Computed values

Holes in Ga4Sb3As [I-42m] was studied in HSE06 + spin-orbit coupling, where its Seebeck coefficient at 600 K and a carrier concentration of 1e+18 cm⁻³ equals 498 uV/K, its Seebeck coefficient at 600 K and a carrier concentration of 1e+19 cm⁻³ equals 304 uV/K and its Seebeck coefficient at 600 K and a carrier concentration of 1e+20 cm⁻³ equals 137 uV/K.